First-principles data

La2TeI2 in R-3m was studied in r2SCAN+rVV10, where its orbital-resolved DOS at EF for La 5d (eV⁻¹ per La atom) equals 0.92, its orbital-resolved DOS at EF for La 4f (eV⁻¹ per La atom) equals 0.21, its orbital-resolved DOS at EF for Te 5s (eV⁻¹ per Te atom) equals 0.001, its orbital-resolved DOS at EF for Te 5p (eV⁻¹ per Te atom) equals 0.036 and its orbital-resolved DOS at EF for I 5p (eV⁻¹ per I atom) equals 0.042.
Within r2SCAN+U+rVV10, SnMoO2 in P2/c is found to have an orbital-resolved DOS at EF for Sn 5s (eV⁻¹ per Sn atom) of 0.12, an orbital-resolved DOS at EF for Sn 5p (eV⁻¹ per Sn atom) of 0.26, an orbital-resolved DOS at EF for Mo 4d (eV⁻¹ per Mo atom) of 0.034 and an orbital-resolved DOS at EF for O 2p (eV⁻¹ per O atom) of 0.034.
V2WMn3 in P4/mmm was studied in r2SCAN, where its orbital-resolved DOS at EF for V 3d (eV⁻¹ per V atom) equals 0.43, its orbital-resolved DOS at EF for W 5d (eV⁻¹ per W atom) equals 0.99 and its orbital-resolved DOS at EF for Mn 3d (eV⁻¹ per Mn atom) equals 0.52.
Cu2ZnInS4 in I-42m was studied in r2SCAN, where its orbital-resolved DOS at EF for Cu 3d (eV⁻¹ per Cu atom) equals 0.98, its orbital-resolved DOS at EF for Zn 3d (eV⁻¹ per Zn atom) equals 0.031, its orbital-resolved DOS at EF for In 5s (eV⁻¹ per In atom) equals 0.006, its orbital-resolved DOS at EF for In 5p (eV⁻¹ per In atom) equals 0.030 and its orbital-resolved DOS at EF for S 3p (eV⁻¹ per S atom) equals 0.57.
Within r2SCAN, BaIrAl6 in P4/mmm is found to have an orbital-resolved DOS at EF for Ba 5d (eV⁻¹ per Ba atom) of 0.43, an orbital-resolved DOS at EF for Ir 5d (eV⁻¹ per Ir atom) of 0.31 and an orbital-resolved DOS at EF for Al 3p (eV⁻¹ per Al atom) of 0.31.
ScAuIn in P-62c was studied in r2SCAN, where its orbital-resolved DOS at EF for Sc 3d (eV⁻¹ per Sc atom) equals 0.49, its orbital-resolved DOS at EF for Au 5d (eV⁻¹ per Au atom) equals 0.042, its orbital-resolved DOS at EF for In 5s (eV⁻¹ per In atom) equals 0.018 and its orbital-resolved DOS at EF for In 5p (eV⁻¹ per In atom) equals 0.19.
Within r2SCAN, La2Pt4GaSn3 in P-4m2 is found to have an orbital-resolved DOS at EF for Sn 5p (eV⁻¹ per Sn atom) of 0.41.
Li2Sc2IrPdSn2 in P-4m2 was studied in r2SCAN, where its orbital-resolved DOS at EF for Sc 3d (eV⁻¹ per Sc atom) equals 0.81, its orbital-resolved DOS at EF for Ir 5d (eV⁻¹ per Ir atom) equals 0.48, its orbital-resolved DOS at EF for Pd 4d (eV⁻¹ per Pd atom) equals 0.082, its orbital-resolved DOS at EF for Sn 5s (eV⁻¹ per Sn atom) equals 0.013 and its orbital-resolved DOS at EF for Sn 5p (eV⁻¹ per Sn atom) equals 0.40.